Calculated properties

Within r2SCAN, Li6FeH8 [Fm-3m] is found to have a volume of 8 Å³ per atom.
Al2LuO6Sc [P-3m1] was studied in SevenNet-l3i5+D3(BJ) (machine-learned potential), where its energy of formation equals -3.4 eV per atom.
Within r2SCAN, Ca2In2NSr2 [I41/amd] is found to have a colour CIELAB (L*) of 76, a colour CIELAB (a*) of 1, a colour CIELAB (b*) of 5 and a colour CIELAB (C*) of 5.
CoNi2GeAs [Pnma] was studied in r2SCAN, where its bulk modulus equals 162 GPa.
AlCs2O12Pu3 [C2/m] was studied in r2SCAN+U, where its electrons per atom (filled shells, Cs 5p) equals 5.9, its band centre from the valence band top (filled shells, Cs 5p) equals -6.69 eV, its electrons per atom (filled shells, Al 3p) equals 0.6, its band centre from the valence band top (filled shells, Al 3p) equals -4.42 eV, its electrons per atom (filled shells, Pu 6d) equals 1.6 and its band centre from the valence band top (filled shells, Pu 6d) equals -3.50 eV.
Al8Cr4Th [I4/mmm] was studied in r2SCAN, where its states at Fermi level with spin-orbit coupling equals 0.35 per eV per atom.
Within r2SCAN+SOC, hexagonal H3Tm [P-3c1] (remark: The undoped crystal's own electrons and holes change the coefficient by 10 μV/K or more up to 10¹⁹ per cm³ at 300 K, up to 10²⁰ at 600 K and up to 10²⁰ at 900 K, and the second set's often at heavier doping and lower temperature too. Those values hang on the gap, and on giving electrons and holes the same relaxation time. r2SCAN can close a real gap. In the DFT code and without spin-orbit coupling, HSE06 gives these bands a gap of 0.12 eV) is found to have a undoped Seebeck coefficient with scattering by density of states (300 K) of 23 μV/K, a undoped Seebeck coefficient with scattering by density of states (600 K) of 29 μV/K and a undoped Seebeck coefficient with scattering by density of states (900 K) of 29 μV/K.
Within r2SCAN, AgBaNiP [P4/nmm] is found to have a volume of 22 Å³ per atom.
amorphous (BaO)0.438(ZrO2)0.379(La2O3)0.183 was studied in r2SCAN+rVV10 (remark: a learned potential made the glass), where its mean Born charge (Ba) equals 2.74 e, its mean Born charge (La) equals 4.00 e, its mean Born charge (O) equals -2.52 e and its mean Born charge (Zr) equals 4.57 e.
Bi on Sc's site in BiScO4 [Cmmm] (in equilibrium with the phases into which the crystal would decompose) was studied in r2SCAN with HSE06 band edges (remark: further charges may be stable), where its formation energy with Fermi level at valence band top (charge +2) equals -2.71 eV.
Within r2SCAN, RbSrTaO4 [P21/m] is found to have an energy above hull of 128 meV/atom, a cohesive energy of 5.98 eV/atom, a density of 4.66 g/cm³ and a formation energy with spin-orbit coupling of -2.858 eV/atom.
Cd2ZnHgTe4 [Pm] was studied in OFR2, where its hole mass (harmonic mean over directions) equals 0.162 m_e.
double perovskite CaMnO6Ti2 [P42mc] was studied in r2SCAN+U, where its bulk modulus equals 186 GPa.
Within r2SCAN, a (10-10)-oriented surface of AlAuSc [P-62c] (outermost layer Sc, subsurface Sc and 2 Au) is found to have a surface energy of 1.7 J/m².
Within r2SCAN+rVV10, Cs2HgIn2Br6 [P-1] is found to have a quadrupole coupling size (In) of 305 MHz and a highest NQR line (In) of 50.8 MHz.
Cr2MnNi9 [P4/mmm] was studied in r2SCAN, where its field gradient Vzz (Cr) equals 0.38 ×10²¹ V/m², its field gradient's asymmetry (Cr) equals 0.00, its quadrupole coupling size (Cr) equals 1.38 MHz, its highest NQR line (Cr) equals 0.689 MHz, its field gradient Vzz (Mn) equals 0.24 ×10²¹ V/m² and its field gradient's asymmetry (Mn) equals 0.00.
AgK3O2 [Ibam] was studied in r2SCAN, where its mean electron mass equals 0.75 electron masses.
Within LDA, ordered Cd0.5Hg0.5Se0.75Te0.25 [P3m1] is found to have a lowest optical phonon at the zone centre (negative if imaginary) of 19.52 cm⁻¹.
Within r2SCAN, HfNiRhZn [I-4m2] is found to have a reflectance (450 nm) of 45 %, a reflectance (550 nm) of 48 %, a reflectance (633 nm) of 53 % and a reflectance (650 nm) of 55 %.
Ho6CoPb2 [P-62m] was studied in r2SCAN+DMFT at 600 K with a fixed double counting, paramagnetic (remark: 4f levels left out; 4f moments left out), where its paramagnet's gap by DMFT equals 0.0 eV, its mass enhancement by DMFT equals 1.00, its electronic heat capacity coefficient γ by DMFT, per formula unit equals 19.5 mJ/(mol K²), its largest instantaneous local moment along one axis by DMFT equals 1.43 μB and its paramagnet's largest lasting local moment along one axis by DMFT equals 0.10 μB.
Within r2SCAN, O8SeTi3 [P1] is found to have an energy above hull of 102 meV/atom, a cohesive energy of 5.86 eV/atom and a density of 3.74 g/cm³.
Within r2SCAN+SOC, La2NbO6Rb [C2/m] is found to have a valence spin splitting of 0.00 meV, a valence spin splitting coefficient α of 0.00 eV Å, a conduction spin splitting of 0.00 meV and a conduction spin splitting coefficient α of 0.00 eV Å.
Within r2SCAN+U+rVV10, KAg2VCl6 [R3] is found to have a mean electron mass of 6.10 electron masses.
Cu5Sc6Zn [Cmmm] was studied in r2SCAN, where its absorption of a small sphere in water (400 to 700 nm) equals 24 μm²/μm³ and its absorption of a small sphere in water (700 to 1350 nm) equals 9.8 μm²/μm³.